Calculated properties

[r²SCAN] Ag7Zn (Fm-3m, #225): silver 4d density of states at the Fermi energy per eV per silver atom = 0.044, zinc 3d density of states at the Fermi energy per eV per zinc atom = 0.004
[r²SCAN] Ti3W (P21/m, #11): titanium 3d density of states at the Fermi energy per eV per titanium atom = 1.40, tungsten 5d density of states at the Fermi energy per eV per tungsten atom = 0.67
[r²SCAN] V2RhIr (P4/mmm, #123): vanadium 3d density of states at the Fermi energy per eV per vanadium atom = 1.13, rhodium 4d density of states at the Fermi energy per eV per rhodium atom = 0.36, iridium 5d density of states at the Fermi energy per eV per iridium atom = 0.33
[r²SCAN] Y2IrPt3Ga4 (P-4m2): yttrium 4d density of states at the Fermi energy per eV per yttrium atom = 0.85, iridium 5d density of states at the Fermi energy per eV per iridium atom = 0.37, platinum 5d density of states at the Fermi energy per eV per platinum atom = 0.28, gallium 4s density of states at the Fermi energy per eV per gallium atom = 0.055, gallium 4p density of states at the Fermi energy per eV per gallium atom = 0.52
[r²SCAN] CaMgPt2Al2 (P-3m1): calcium 3d density of states at the Fermi energy per eV per calcium atom = 0.30, platinum 5d density of states at the Fermi energy per eV per platinum atom = 0.22, aluminum 3p density of states at the Fermi energy per eV per aluminum atom = 0.60
[r2SCAN+rVV10] Tl2ScPaTe4 (P2/m, #10): tellurium 5p density of states at the Fermi energy per eV per tellurium atom = 0.041
[r²SCAN] La2Cu3Si3 (Amm2, #38): lanthanum 5d density of states at the Fermi energy per eV per lanthanum atom = 0.59, lanthanum 4f density of states at the Fermi energy per eV per lanthanum atom = 0.060, copper 3d density of states at the Fermi energy per eV per copper atom = 0.090, silicon 3p density of states at the Fermi energy per eV per silicon atom = 0.26
[r²SCAN] CrNi6Rh (P-6m2): chromium 3d density of states at the Fermi energy per eV per chromium atom = 1.43, nickel 3d density of states at the Fermi energy per eV per nickel atom = 0.92, rhodium 4d density of states at the Fermi energy per eV per rhodium atom = 0.94